A random solid solution of Zn0.75Cu0.25WO4 [P2/c, No. 13] was studied in r2SCAN, where its interaction parameter Ω equals 0.152 eV per shared site, its calculated density equals 7.90 g/cm^3 and its volume expansion relative to Vegard's rule equals -0.4 %.